BEEF-vdW run on K2S (Fm-3m) finished: unit cell volume (12 atoms) = 425.6 Å³